First-principles data

## GeInO₃ (P-31m)
DFT-r2SCAN results
S_vib(50 K): 7.0 J/(mol K)
S_vib(100 K): 24.5 J/(mol K)
S_vib(200 K): 64.5 J/(mol K)
S_vib(298 K): 98.5 J/(mol K)
S_vib(600 K): 173.5 J/(mol K)
S_vib(1000 K): 234.0 J/(mol K)

## Bi₂CuO₄ (I4cm)
DFT-r2SCAN results
S_vib(50 K): 22.4 J/(mol K)
S_vib(100 K): 58.8 J/(mol K)
S_vib(200 K): 124.6 J/(mol K)
S_vib(298 K): 177.1 J/(mol K)
S_vib(600 K): 285.6 J/(mol K)
S_vib(1000 K): 371.7 J/(mol K)

## IrNa₃O₄ (Cmmm)
DFT-r2SCAN results
S_vib(50 K): 9.6 J/(mol K)
S_vib(100 K): 36.8 J/(mol K)
S_vib(200 K): 102.4 J/(mol K)
S_vib(298 K): 160.0 J/(mol K)
S_vib(600 K): 282.4 J/(mol K)
S_vib(1000 K): 380.8 J/(mol K)

## AlS₃Y (Pnma)
DFT-r2SCAN results
S_vib(50 K): 9.0 J/(mol K)
S_vib(100 K): 35.5 J/(mol K)
S_vib(200 K): 91.0 J/(mol K)
S_vib(298 K): 133.5 J/(mol K)
S_vib(600 K): 215.5 J/(mol K)
S_vib(1000 K): 278.0 J/(mol K)

## Ba3In2As4 (C2/m)
r²SCAN+rVV10 results
S_vib(50 K): 70.2 J/(mol K)
S_vib(100 K): 173.7 J/(mol K)
S_vib(200 K): 311.4 J/(mol K)
S_vib(298 K): 396.9 J/(mol K)
S_vib(600 K): 551.7 J/(mol K)
S_vib(1000 K): 666.0 J/(mol K)

## AlIrTiZn (F-43m)
DFT-r2SCAN results
S_vib(50 K): 12.4 J/(mol K)
S_vib(100 K): 39.6 J/(mol K)
S_vib(200 K): 87.2 J/(mol K)
S_vib(298 K): 122.0 J/(mol K)
S_vib(600 K): 188.4 J/(mol K)
S_vib(1000 K): 238.4 J/(mol K)

## As₂Mg₂Sr (P-3m1)
r²SCAN+rVV10 results
S_vib(50 K): 13.5 J/(mol K)
S_vib(100 K): 50.5 J/(mol K)
S_vib(200 K): 115.0 J/(mol K)
S_vib(298 K): 160.0 J/(mol K)
S_vib(600 K): 244.0 J/(mol K)
S_vib(1000 K): 307.0 J/(mol K)

## NaO₆RhSr₃ (R-3c)
DFT-r2SCAN results
S_vib(50 K): 14 J/(mol K)
S_vib(100 K): 64 J/(mol K)
S_vib(200 K): 167 J/(mol K)
S_vib(298 K): 253 J/(mol K)
S_vib(600 K): 427 J/(mol K)
S_vib(1000 K): 562 J/(mol K)

## La2TeS2 (Immm)
r²SCAN+rVV10 results
S_vib(50 K): 34.5 J/(mol K)
S_vib(100 K): 80.5 J/(mol K)
S_vib(200 K): 150.5 J/(mol K)
S_vib(298 K): 196.5 J/(mol K)
S_vib(600 K): 281.5 J/(mol K)
S_vib(1000 K): 344.5 J/(mol K)

## orthorhombic perovskite O₃ScV
r²SCAN+U results
S_vib(50 K): 2.5 J/(mol K)
S_vib(100 K): 14.5 J/(mol K)
S_vib(200 K): 49.5 J/(mol K)
S_vib(298 K): 82.5 J/(mol K)
S_vib(600 K): 157.0 J/(mol K)
S_vib(1000 K): 218.0 J/(mol K)

## AlCaN₃Si (P2₁)
DFT-r2SCAN results
S_vib(50 K): 2.4 J/(mol K)
S_vib(100 K): 12.6 J/(mol K)
S_vib(200 K): 45.0 J/(mol K)
S_vib(298 K): 77.4 J/(mol K)
S_vib(600 K): 157.8 J/(mol K)
S_vib(1000 K): 228.0 J/(mol K)

## Li₃Sc₃Se₈Zr (R-3m)
DFT-r2SCAN results
S_vib(50 K): 48 J/(mol K)
S_vib(100 K): 168 J/(mol K)
S_vib(200 K): 370 J/(mol K)
S_vib(298 K): 508 J/(mol K)
S_vib(600 K): 762 J/(mol K)
S_vib(1000 K): 951 J/(mol K)